Calculated properties

| crystal | symmetry | system | theory | remark | result |
|---|---|---|---|---|---|
| RuPtCu2Al2 | Fmm2 | - | HSEsol+SOC | - | N(E) within ~0.2 eV of E$_{F}$ 0.327 states/eV per atom |
| monoclinic HfTaSe$_{2}$Te$_{2}$ | P2/m, No. 10 | - | LDA (VWN) | - | N(E) within ~0.2 eV of E$_{F}$ 0.477 states/eV per atom |
| Ti$_{5}$Sb$_{3}$ | - | (101) surface slab, around 7 angstroms thick, outermost titanium swapped out for niobium | GGA-PBEsol | - | N(E) within ~0.2 eV of E$_{F}$ 0.961 states/eV per atom |
| CaPtFeSi2 | I-4m2 | - | r²SCAN | - | N(E) within ~0.2 eV of E$_{F}$ 0.365 states/eV per atom |
| monoclinic Ta$_{3}$SnC$_{4}$ | Pm, No. 6 | - | WC | - | N(E) within ~0.2 eV of E$_{F}$ 0.463 states/eV per atom |
| ZrGa2-type TiAl$_{2}$ | - | +6.75% [001]/[010] shear strain | GGA-PBEsol | - | N(E) within ~0.2 eV of E$_{F}$ 0.461 states/eV per atom; strain energy 23.15 meV atom⁻¹; stress in shear 7.093 GPa |
| tetragonal TiAu$_{4}$ | I4/m, No. 87 | - | rMS-RPBEl | doubtful: the average over energy may be far from the value at the Fermi level itself, and can even change the other way | N(E) within ~0.2 eV of E$_{F}$ 0.611 states/eV per atom |
| tetragonal V$_{2}$TaMn$_{3}$ | P4/mmm, No. 123 | - | GGA-PBEsol | - | N(E) within ~0.2 eV of E$_{F}$ 0.359 states/eV per atom |
| orthorhombic ScHf$_{2}$N | Cmmm, No. 65 | at the lattice parameters of ScTi$_{2}$N | HSE | - | N(E) within ~0.2 eV of E$_{F}$ 0.602 states/eV per atom; mean Fermi speed 4.506 10⁵ m/s |
| tetragonal WRh$_{2}$ | I4$_{1}$/amd, No. 141 | (1 0 1) surface plane, 7.6 Å thick film | rev-vdW-DF2 | - | N(E) within ~0.2 eV of E$_{F}$ 0.899 states/eV per atom |
| orthorhombic Ti$_{3}$Mo$_{5}$ | Cmmm, No. 65 | - | r²SCAN | - | N(E) within ~0.2 eV of E$_{F}$ 1.267 states/eV per atom |
| tetragonal Ti$_{4}$CoAg$_{3}$ | P4/mmm, No. 123 | - | r²SCAN | - | N(E) within ~0.2 eV of E$_{F}$ 0.883 states/eV per atom; spin polarisation of the electronic states near the Fermi level 27.80 %; maximum local spin moment 1.330 Bohr magnetons |
| monoclinic Pt$_{2}$Pd$_{8}$Sn | C2/m, No. 12 | (0 0 1) surface plane, 17.8 Å thick film | r²SCAN | - | N(E) within ~0.2 eV of E$_{F}$ 1.264 states/eV per atom |
| monoclinic ZrTiSSe$_{3}$ | Pm, No. 6 | under uniaxial strain of +0.5% in the [001] direction | rev-vdW-DF2 | - | N(E) within ~0.2 eV of E$_{F}$ 0.177 states/eV per atom; strain energy 0.161 meV atom⁻¹; uniaxial normal stress (compression negative) 0.518 GPa |
| rhombohedral Nb$_{2}$AuC | R$\bar{3}$m, No. 166 | +1.5% (10$\bar{1}$0) biaxial strain | HSE | - | N(E) within ~0.2 eV of E$_{F}$ 0.402 states/eV per atom; mean Fermi speed 5.883 10⁵ m/s; strain energy 8.033 meV atom⁻¹; half-trace of the in-plane stress tensor (compression negative) 5.690 GPa |
| trigonal ZrMoSi$_{2}$C$_{4}$ | P3m1, No. 156 | - | mBEEF | - | N(E) within ~0.2 eV of E$_{F}$ 0.230 states/eV per atom |
| hexagonal ScMnSnN | P$\bar{6}$m2, No. 187 | - | r²SCAN | - | N(E) within ~0.2 eV of E$_{F}$ 0.285 states/eV per atom; spin polarisation of the electronic states near the Fermi level -24.00 %; maximum local spin moment 3.997 Bohr magnetons |
| orthorhombic ScHfPd$_{4}$Si$_{2}$ | Amm2, No. 38 | - | GGA-PBEsol | - | N(E) within ~0.2 eV of E$_{F}$ 0.441 states/eV per atom; shear modulus (VRH average) 73.04 GPa; E$_{VRH}$ 192.3 GPa; isotropic Poisson ratio (VRH) 0.316; longitudinal acoustic velocity (polycrystalline average) 5.373 km s⁻¹; v$_{t}$ (polycrystal) 2.785 km s⁻¹ |
| HfMoSe4 | Cm | - | r²SCAN+SOC | - | N(E) within ~0.2 eV of E$_{F}$ 0.529 states/eV per atom |
| infinite-layer SrCuO2 | P4/mmm | -0.75% uniaxial strain along [001] | HISS | - | N(E) within ~0.2 eV of E$_{F}$ 0.135 states/eV per atom; strain energy 0.398 meV atom⁻¹; uniaxial normal stress (compression negative) -1.361 GPa |
| PdPt2Sb2 | R-3m | +2% uniaxial strain along [1-100], other dimensions held | r²SCAN-L | - | N(E) within ~0.2 eV of E$_{F}$ 0.385 states/eV per atom |
| monoclinic Y$_{2}$CoIr$_{2}$Pd | C2/m, No. 12 | - | HISS | not the ground state | N(E) within ~0.2 eV of E$_{F}$ 0.328 states/eV per atom; spin polarisation of the electronic states near the Fermi level -12.31 %; maximum local spin moment 2.068 Bohr magnetons |
| tetragonal RuNiAgAl$_{2}$ | I4mm, No. 107 | +1.5% (001) biaxial strain | r²SCAN | doubtful: the average over energy may be far from the value at the Fermi level itself, and can even change the other way | N(E) within ~0.2 eV of E$_{F}$ 0.384 states/eV per atom |
| tetragonal Y$_{2}$RuMg | P4/mmm, No. 123 | - | OFR2 | - | N(E) within ~0.2 eV of E$_{F}$ 0.674 states/eV per atom; mean Fermi speed 3.436 10⁵ m/s |
| 6R-TaSe2 | R3m | -1% biaxial strain in the (0001) plane | r²SCAN+D3(BJ) | - | N(E) within ~0.2 eV of E$_{F}$ 0.591 states/eV per atom; strain energy 2.815 meV atom⁻¹; half-trace of the in-plane stress tensor (compression negative) -2.072 GPa |
| hexagonal Co$_{3}$Zn | P$\bar{6}$m2, No. 187 | - | optB86b-vdW | - | N(E) within ~0.2 eV of E$_{F}$ 1.027 states/eV per atom; mean Fermi speed 2.545 10⁵ m/s; spin polarisation of the electronic states near the Fermi level -55.46 %; maximum local spin moment 1.532 Bohr magnetons |
| NiAu2Zn | P4mm | (110) surface, 6.0 Å film | r²SCAN+rVV10 | - | N(E) within ~0.2 eV of E$_{F}$ 0.469 states/eV per atom |
| tetragonal TiMoCu | P4/nmm, No. 129 | (1 0 0) surface plane, 4.7 Å thick film | HSE | - | N(E) within ~0.2 eV of E$_{F}$ 0.548 states/eV per atom |
| GaInAs2 | R-3m | - | GGA-PBEsol | - | N(E) within ~0.2 eV of E$_{F}$ 0.537 states/eV per atom; mean Fermi speed 7.989 10⁵ m/s; direction-averaged Drude plasma frequency 7.705 eV; intraband plasma energy for polarisation parallel to the basal plane 7.696 eV; ħω_p,c 7.722 eV; ρ$_{0λ}$ averaged over transport directions 7.931 10⁻¹⁶ Ω m² |
| Mg4Pd5Cu | P4/mmm | (101) surface, 12.3 Å film | HSE | - | N(E) within ~0.2 eV of E$_{F}$ 0.248 states/eV per atom |
| cubic ScHfMo$_{4}$ | F$\bar{4}$3m, No. 216 | - | SCAN | - | N(E) within ~0.2 eV of E$_{F}$ 0.702 states/eV per atom |
| WPt$_{3}$Ni | - | (010) surface slab, ~14 Å thick, indexed on the ordered crystal's axes, outermost Pt replaced by Au | DFT-LDA | - | N(E) within ~0.2 eV of E$_{F}$ 0.836 states/eV per atom |